Computed values

Q: What does DFT (PBE) give for trigonal TaAl (P-3m1)?
A: The unit cell volume is 69.61 Å³ and the number of formula units Z is 2.

Task: estimate the r2SCAN+rVV10 result for orthorhombic Ag3Sn5Bi2 (Cmmm).
Answer: unit cell volume (Z = 8) 2030 Å³

Task: estimate the r2SCAN meta-GGA result for tetragonal LiGa2Al2 (I4/mmm).
Answer: unit cell volume 185.3 Å³ and number of formula units Z 2

Q: What does DFT (PBE) give for tetragonal KMnO4 (I-42m)?
A: The unit cell volume (12 atoms) is 230.9 Å³.

Q: What does PBE+U give for hexagonal GdEu2Ni7B2 (P63/mmc)?
A: The unit cell volume (24 atoms) is 336.0 Å³ and the volume per atom is 14.00 Å³.

Task: estimate the r2SCAN meta-GGA result for Ca2TaO3 (C2/m) (remark: doubtful: the cells may be in different spin or electronic states, so their differences needn't come from the stated change).
Answer: unit cell volume (Z = 2) 147.6 Å³

Q: What does r2SCAN+rVV10 give for Ba2NiNpS5 (Cmc21)?
A: The unit cell volume (36 atoms) is 920.2 Å³.

Task: estimate the DFT (PBEsol) result for orthorhombic ZrW3Si4 (Pmm2).
Answer: unit cell volume (Z = 1) 122.6 Å³

Task: estimate the PET-OMat-S (machine-learned potential) result for orthorhombic Sc2Ir2Al (Immm).
Answer: unit cell volume (10 atoms) 179.7 Å³ and volume per atom 17.97 Å³

Task: estimate the r2SCAN+U result for monoclinic Li3CoFeO5 (C2/m).
Answer: unit cell volume (40 atoms) 331.2 Å³

Q: What does DFT (PBEsol) give for orthorhombic SnSiGe2 (Pmm2)?
A: The unit cell volume (4 atoms) is 99.36 Å³.

Task: estimate the r2SCAN+D3(BJ) result for orthorhombic La2OsPd (Amm2).
Answer: unit cell volume 189.6 Å³, number of formula units Z 2 and volume per atom 23.70 Å³

Q: What does vdW-DF3-opt1 give for Ca2NiGa3Al4 (P-4m2)?
A: The unit cell volume (Z = 1) is 185.9 Å³ and the volume per atom is 18.59 Å³.

Task: estimate the r2SCAN meta-GGA result for monoclinic TlCu3Se2 (C2/m).
Answer: unit cell volume (24 atoms) 472.4 Å³

Task: estimate the r2SCAN+rVV10 result for Cs3AuF2 (Pmc21).
Answer: unit cell volume 378.2 Å³ and number of atoms in the cell 12

Task: estimate the r2SCAN meta-GGA result for tetragonal Bi2Pd (I4/mmm).
Answer: unit cell volume (Z = 2) 151.5 Å³